TiSnS3 (#62); the study of doping limits (r2SCAN, against HSE06's band edges); n-type doping limit below the conduction-band bottom: -0.23 eV; p-type doping limit above the valence-band top: 0.13 eV; lower doping limit: -0.23 eV